Calculated properties

## cubic KIrCl6 in F-43m, No. 216
DFT-HSE06 results
calculated Eg^dir: 0.83 eV

## Rb3YU2Se6 in C2/m
r²SCAN+rVV10 results
calculated Eg^dir: 0.40 eV

## Ag2TiF8 in P-3m1
DFT-HSE06 results
calculated Eg^dir: 2.78 eV

## monoclinic BiScIn2S6 in P2_1/m, No. 11, spin-restricted
r²SCAN+rVV10 results
calculated Eg^dir: 1.89 eV

## orthorhombic CaAgVO4 in Pnma, No. 62
DFT-r2SCAN results
calculated Eg^dir: 2.71 eV

## Ba2BiI in R-3m
DFT-HSE06 results
calculated Eg^dir: 1.47 eV
bandgap calculated with spin–orbit coupling (SOC): 0.87 eV
calculated SOC-corrected minimum direct gap: 1.10 eV

## AsPO5 in P212121
DFT-HSE06 results
calculated Eg^dir: 4.50 eV
bandgap calculated with spin–orbit coupling (SOC): 4.50 eV
ρ: 3.91 g cm⁻³
decomposition energy ΔEd (compound minus competing phases): -64 meV/atom

## orthorhombic CsOsO3N in Pnma, No. 62
DFT-HSE06 results
calculated Eg^dir: 4.40 eV
bandgap calculated with spin–orbit coupling (SOC): 4.28 eV
calculated SOC-corrected minimum direct gap: 4.35 eV